Computed values

Calculations on ZnF2 (Pbcn) with r2SCAN+rVV10 yield a volume of the unit cell (Z = 4) of 134.8 Å³.
With rVV10, we obtain for GaSnSe3 (gallium tin selenide) (P-31m) a unit-cell volume (Z = 2) of 270.6 Å³.
Calculations on Na3Mn2FeSb3 (Cmme) with r²SCAN yield a volume of the unit cell (Z = 4) of 869.0 Å³ and a volume per atom of 24.14 Å³.
Calculations on La4CoBiSb (lanthanum cobalt bismuth antimonide) (Amm2) with PBEsol yield a cell volume of 403.6 Å³ and a number of atoms in the cell of 14.
Calculations on NaBiSn2O6 (sodium bismuth tin oxide) (P4mm) with PBE yield a unit cell volume of 149.3 Å³ and a number of formula units Z of 1.
With r²SCAN, we obtain for LiPdPtSb (lithium palladium platinum antimonide) (P4/nmm) a unit cell volume of 127.0 Å³, a number of atoms in the cell of 8 and a volume per atom of 15.87 Å³.
With CHGNet 0.3.0 (machine-learned potential), we obtain for NaCl-type AlAs a cell volume of 148.2 Å³ and a number of formula units Z of 4.
Calculations on intermetallic Sr6Ag3Al2Sn (C2) with r2SCAN+D3(BJ)-ATM yield a cell volume V of 781.2 Å³ and a number of atoms in the cell of 24.
Calculations on 3C-SiC (F-43m) with MS2 yield a unit-cell volume (8 atoms) of 83.10 Å³.
Calculations on Y2RuGe2 (C2/m) with r²SCAN yield a unit cell volume (Z = 4) of 412.8 Å³ and a volume per atom of 20.64 Å³.
Calculations on Pb2HgS2Te (P3m1) with PBE+D3(BJ) yield a cell volume V (Z = 1) of 181.0 Å³ and a volume per atom of 30.16 Å³.
Calculations on ordered Cs0.5Rb0.5NaS (P4mm) with r²SCAN yield a volume of the conventional unit cell of 174.8 Å³ and a number of atoms in the cell of 6.
Calculations on ordered AgAl0.5In0.5O2 (P-31m) with MACE-MPA-0 (machine-learned potential) yield a cell volume V (24 atoms) of 318.2 Å³ and a volume per atom of 13.26 Å³.
Calculations on Y2Mo2O7 (yttrium molybdenum oxide) (Fd-3m) with PBEsol yield a unit cell volume of 1065 Å³ and a number of formula units Z of 8.
Calculations on ordered In0.125Ga0.375Al0.5N (Cm) with r²SCAN yield a unit-cell volume of 364.3 Å³ and a number of atoms in the cell of 32.
Calculations on intermetallic RuNiAl2 (Fm-3m) with PET-OMAD-S (machine-learned potential) yield a cell volume V of 198.5 Å³ and a number of formula units Z of 4.
Calculations on CaGa5 (F-43m) with PBE+D4 yield a volume of the conventional unit cell (24 atoms) of 474.2 Å³.
Calculations on PbAl2Te4 (lead aluminum telluride) (I422) with r2SCAN+rVV10 yield a cell volume V of 448.3 Å³ and a number of atoms in the cell of 14.
Calculations on Zn2CdSe3 (zinc cadmium selenide) (I212121) with optPBE-vdW yield a volume of the unit cell of 559.7 Å³ and a number of atoms in the cell of 24.
Calculations on BaPbO2 (C2/c) with r²SCAN yield a cell volume V of 320.3 Å³ and a number of formula units Z of 4.
With r2SCAN+D3(BJ), we obtain for 1T-HfSe2 (P-3m1) a unit cell volume of 75.24 Å³, a number of atoms in the cell of 3 and a volume per atom of 25.08 Å³.
Calculations on Tl2NbVO6 (thallium niobium vanadium oxide) (Imm2) with r²SCAN yield a unit cell volume of 576.4 Å³, a number of atoms in the cell of 40 and a volume per atom of 14.41 Å³.
With r²SCAN, we obtain for Cd4GeSe6 (Cc) a volume of the unit cell of 1194 Å³ and a number of atoms in the cell of 44.
Calculations on BaNi8P4 (barium nickel phosphide) (I4/m) with r²SCAN yield a unit cell volume of 350.2 Å³ and a number of atoms in the cell of 26.